Within a learned potential, on a structure that the potential relaxed and DFT didn't, MgSr2Cl6 (space group P-3, No. 147) is found to have a volume by a learned potential, on a structure that it relaxed and DFT didn't of 23.16 Å³ per atom, a formation energy by a learned potential, on a structure that it relaxed and DFT didn't of -2.629 eV per atom and an energy above rivals by a learned potential, on a structure that it relaxed and DFT didn't of 45 meV per atom.
Within a learned potential, on a structure that the potential relaxed and DFT didn't, W4VC5 (space group P63/mmc, No. 194) is found to have a volume by a learned potential, on a structure that it relaxed and DFT didn't of 10.12 Å³ per atom, a formation energy by a learned potential, on a structure that it relaxed and DFT didn't of -0.196 eV per atom and an energy above rivals by a learned potential, on a structure that it relaxed and DFT didn't of 62 meV per atom.
Within a learned potential, on a structure that the potential relaxed and DFT didn't, WGa2N4 (space group I-4, No. 82) is found to have a volume by a learned potential, on a structure that it relaxed and DFT didn't of 13.36 Å³ per atom, a formation energy by a learned potential, on a structure that it relaxed and DFT didn't of -0.203 eV per atom and an energy above rivals by a learned potential, on a structure that it relaxed and DFT didn't of 324 meV per atom.
Within a learned potential, on a structure that the potential relaxed and DFT didn't, HfRu2PdIn2 (space group P4/mmm) is found to have a volume by a learned potential, on a structure that it relaxed and DFT didn't of 16.58 Å³ per atom, a formation energy by a learned potential, on a structure that it relaxed and DFT didn't of -0.555 eV per atom and an energy above rivals by a learned potential, on a structure that it relaxed and DFT didn't of 0.0 meV per atom.
Pd3NaB (space group Pm-3m, No. 221) was studied in a learned potential, on a structure that the potential relaxed and DFT didn't, where its volume by a learned potential, on a structure that it relaxed and DFT didn't equals 14.39 Å³ per atom, its formation energy by a learned potential, on a structure that it relaxed and DFT didn't equals -0.245 eV per atom and its energy above rivals by a learned potential, on a structure that it relaxed and DFT didn't equals 48 meV per atom.